{"compound": "beta1-Mg₃In", "method": "DFT-r2SCAN", "energy above the hull (EAH) [meV/atom]": 0.0, "cohesive energy [eV/atom]": 2.00, "density of states at the Fermi energy [per eV per atom]": 0.40, "Sommerfeld parameter γ from the bare DOS at E_F [mJ/(mol K²)]": 3.76, "ρ [g/cm3]": 3.51}
{"compound": "Cd₄BeO₅", "space_group": "Pca2₁", "method": "PET-MAD, harmonic, on a structure that the potential relaxed and DFT didn't", "upper-to-lower edge frequency ratio of the lowest phonon band gap (machine-learning potential, 1 if no gap)": 1, "zero-point vibrational energy (ZPVE) from a machine-learning interatomic potential [meV/atom]": 56.9, "vibrational contribution to the entropy at T = 298 K (ML potential) [J/(mol K)]": 236}